At the DFT (r2SCAN) level, hexagonal Pd₃Cu₃Sn₂ (#187) shows a shear modulus of 45 GPa and a Young's modulus E of 123 GPa.
According to hybrid DFT (HSE06), CO2 (Fm-3m) has an electronic density of states near the Fermi level (within about 0.4 eV) of 0.434 states/eV per atom.
According to r2SCAN+rVV10, the tetragonal Hf₃Si₂(110)/cubic ZrO₂(110) interface (remark: this method failed a lab check: work of separation) has an interface separation energy of 2.32 J/m2.
At the r2SCAN+rVV10 with HSE06 band edges level, Rb vacancy in Rb2Pt3S4 (Fmmm) (in the growth that favours it most) (remark: further charges may be stable) shows a formation energy at the VBM for charge state 0 of 1.30 eV and a formation energy at the VBM for charge state -1 of 1.75 eV.
According to r2SCAN+U, rhombohedral Cs₂CeFe₂O₆ (#166) has an electron DOS effective mass of 10 m_e, a 300 K effective density of conduction-band states NC of 7.9e+20 cm^-3, a gap to the next-higher conduction band in the same spin channel of 0.01 eV, a hole effective mass of 9.8 m_e, a hole DOS mass mdh of 13 m_e and an effective density of states in the valence band at 300 K of 1.2e+21 cm^-3.
According to DFT (r2SCAN), hexagonal Zr₃Ti₃GeSi₂ (#189) has a ΔEf of -0.8 eV atom⁻¹.
At the r2SCAN+rVV10 level, the (100) surface of RbGd2CuSe4 (Cmcm) (ending in RbGd2CuSe4 over RbGd2CuSe4) shows a specific surface energy of 0.8 J/m2.
At the r2SCAN+rVV10 level, K2BaMgBr6 (P21/c) shows an energy above the hull (EAH) of 57 meV/atom, a cohesion energy of 3.50 eV atom⁻¹ and a density of 3.57 g/cc.
At the DFT (r2SCAN) level, orthorhombic YZn₂Al (#63) shows an electric field gradient (EFG) Vzz at yttrium nuclei of -2.90 ×10²¹ V/m², an electric field gradient asymmetry η at the yttrium nucleus of 0.77, an electric field gradient (EFG) Vzz at aluminum nuclei of -0.08 ×10²¹ V/m², an electric field gradient asymmetry η at the aluminum nucleus of 0.23, a magnitude of the Al quadrupole coupling constant of 0.300 MHz and a max. NQR freq. (Al) of 0.089 MHz.
At the SevenNet-0 (machine-learned potential) level, orthorhombic In₅N₂Sb₃ (#71) shows a ΔEf of 0.3 eV atom⁻¹.
According to r2SCAN+U, monoclinic Tl₃Mn₂CrF₉ (#12) has an atomic volume of 15 Å³/atom.
At the r2SCAN+DMFT at 600 K level, monoclinic Ag₂Cu₃O₆ (#12) (double counting: following, bands: r2scan, kelvin: 600) shows a magnetic-ion PDOS normalized to the total DOS at the poorer DMFT gap edge (0 when the gap is absent or determined by a wide band) of 0.00 %.